[r2SCAN] LaCuMg2Se4 [Cmcm]: mean electron mass = 0.45 m_e
[MACE-MPA-0 (machine-learned potential)] Cd2SnPbP3As [P1, no. 1]: bulk modulus = 51 GPa
[r2SCAN] Sb3Te2 [R-3m, no. 166]: energy of formation = -0.04 eV/atom
[r2SCAN] Sr2NpZrO6 [C2/m]: energy above hull = 23 meV/atom, cohesive energy = 6.56 eV/atom, density = 6.66 g/cm³, formation energy with spin-orbit coupling = -3.477 eV/atom
[r2SCAN] CaCu4In8 [I4/mmm, no. 139]: colour CIELAB (L*) = 90, colour CIELAB (a*) = 0.00, colour CIELAB (b*) = -1, colour CIELAB (C*) = 1
[r2SCAN] La12Y11ScO24(O2)12 [Cm, no. 8]: energy of formation = -3.15 eV/atom
[r2SCAN] Tm2Mn3Si5 [P4/mnc, no. 128]: energy of formation = -0.59 eV/atom
[r2SCAN] CrFe6Ge [Pm-3, no. 200]: site moments (Cr) = -2.75 μB, site moments (Fe) = 2.72 μB, site moments (Ge) = -0.12 μB